Simulation summary

According to HSE06 + spin-orbit coupling, Mg₀.₅Zn₀.₅S/Mg₀.₃₁₂₅Zn₀.₆₈₇₅S, (001) orientation, at the in-plane lattice constant of GaAs has a conduction band offset E_c(Mg0.3125Zn0.6875S) − E_c(Mg0.5Zn0.5S) of -0.138 eV, a valence band offset E_v(Mg0.5Zn0.5S) − E_v(Mg0.3125Zn0.6875S) of -0.210 eV, a theoretical E_g(Mg0.5Zn0.5S) of 3.698 eV and a theoretical E_g(Mg0.3125Zn0.6875S) of 3.350 eV.
At the r2SCAN level, HfTi₄Zn₅ (P4/mmm) shows an elastic modulus c11 of 145 GPa, an elastic modulus c12 of 101 GPa, an elastic modulus c13 of 104 GPa, an elastic modulus c33 of 155 GPa, an elastic modulus c44 of 102 GPa and an elastic modulus c66 of 105 GPa.
At the r2SCAN level, Ti₅Ta₄Nb₂ (P1̄) shows a shortest Ti–Nb bond length of 2.79 Å, a nearest-neighbour Ti–Ti distance of 2.80 Å, a shortest Ta–Nb bond length of 2.81 Å and a nearest-neighbour Ta–Ta distance of 2.81 Å.
At the AM05 level, Ca₂In₃Cu₂ (C2/m) (lattice fixed to that of Ca₂Mg₃Cu₂) shows a N(E) within ~0.2 eV of E_F of 0.492 states/eV per atom.
At the r2SCAN level, TiNbCAs (P6₃mc) shows a Ti 3d orbital occupancy per atom of 2.9, a centroid of the occupied Ti 3d PDOS (E_F = 0) of -2.70 eV, a Nb 4d orbital occupancy per atom of 4.1, a C 2p orbital occupancy per atom of 3.3, a centroid of the occupied C 2p PDOS (E_F = 0) of -3.88 eV and an As 4s orbital occupancy per atom of 1.5.
At the r2SCAN level, EuAg4Sb2 (R-3m) shows a mean interband ε″ (800–2500 nm) of 9.5.
According to r²SCAN+rVV10 with HSE06 band edges, tetragonal InGaP₂(001) [zincblende (100)]/rhombohedral Ba₂NF(101̄4) has a valence band offset E_v(InGaP₂) − E_v(Ba₂NF) of -0.43 eV and a conduction band offset E_c(InGaP₂) − E_c(Ba₂NF) of -0.49 eV.
According to r2SCAN, TaNb₂Mo (I4/mmm) has a DOS(E_F) (with SOC) of 1.06 per eV per atom.
According to r²SCAN with HSE06 band edges, Mn on Sn's site in AlSnSbO6 (P-31c) (remark: further charges may be stable) has a luminescence band width at 300 K for capture of a hole by the defect with charge -1 of 0.65 eV.
According to r2SCAN, LaCe₃Pr₂N₆ (C2/m) has a ρ × λ (worst axis) of 39.0 ×10⁻¹⁶ Ω m².
At the r²SCAN+rVV10 level, C36H30Cl4O2P2Ti (P-1) shows a VB1–VB2 splitting of 0.05 eV.
According to LDA, Zn7S5Se2 (C2/m) (remark: doubtful: it includes the strain energy of another functional's geometry) has a ΔH_f of -0.58 eV atom⁻¹.
At the r²SCAN+rVV10 with HSE06 band edges level, a missing Te atom in wurtzite CdTe (in the growth limit that most favours this defect) shows a defect formation energy at the valence band maximum (q = +2) of 0.29 eV and a defect formation energy at the valence band maximum (q = 0) of 1.80 eV.
At the HSE06 + spin-orbit coupling level, holes in Zn3GaB6PO12 (R3m) shows a Seebeck coefficient S at T = 900 K and doping concentration 1e+18 cm⁻³ of 827 μV/K, a Seebeck coefficient S at T = 900 K and doping concentration 1e+19 cm⁻³ of 629 μV/K, a Seebeck coefficient S at T = 900 K and doping concentration 1e+20 cm⁻³ of 430 μV/K and a Seebeck coefficient S at T = 900 K and doping concentration 1e+21 cm⁻³ of 228 μV/K.
At the WC level, Ba₃Se₂Te (P3̄m1) shows an electron effective mass of 0.40 m₀.
At the r2SCAN level, Fe2CrGe (F-43m) shows a CIE L* of 76, a CIE a* of 5, a b* of 3 and a CIELAB chroma C* of 5.
According to TASK, Ba₃ScTi₂O₉ (P3̄m1) has a N(E) within ~0.4 eV of E_F of 0.444 states/eV per atom and a largest atomic spin magnetic moment of 0.160 μB.
According to r2SCAN, MnPtAl (P6₃/mmc) has a G of 56 GPa and a tensile modulus of 150 GPa.
According to r²SCAN+rVV10, GeAt₂ (P3̄m1) has an E_above_hull of 0.0 meV per atom, a theoretical density of 7.21 g cm⁻³ and a formation energy per atom including spin-orbit coupling of -0.083 eV atom⁻¹.
At the r²SCAN+U level, AcFeTcO₆ (P312) shows an absolute local spin moment on Fe including SOC of 3.96 μB and an absolute local spin moment on Tc including SOC of 0.52 μB.
At the r²SCAN+rVV10 level, Hf₂Si₃Bi₂ (Pmmn) (spin polarisation off) shows a ΔH_f of -0.32 eV atom⁻¹.
At the r²SCANh level, In2Ti2O7 (Fd-3m) shows a theoretical band-gap energy of 1.91 eV.
According to r²SCAN with HSE06 band edges, a missing Mg atom in wolframite-type MgMoO₄ (P2/c) (in the growth limit that most favours this defect) (remark: further charges may be stable) has a formation energy for E_F in the middle of the band gap of 2.51 eV.
According to HSE06, the (211) surface of Sr2B2O5 (P21/c) (ending in 2 O over 2 O and Sr2B2O2, from the bulk band edges) has a surface electron affinity χ of 0.47 eV.